Ti2Co3Ni3 (Pmmm) | r2SCAN | plasma energy 3.33 eV | Fermi velocity v$_{F}$ (rms) 3.93 ×10⁵ m/s | interconnect figure of merit ρλ 20.8 ×10⁻¹⁶ Ω m² | lowest Drude plasma frequency 3.18 eV | largest principal plasma frequency 3.41 eV | ρλ along the most favorable axis 19.3 ×10⁻¹⁶ Ω m²